With r²SCAN, we obtain for La2CoC4 (Ibam, #72) a Fermi-level density of states of 0.25 per eV per atom.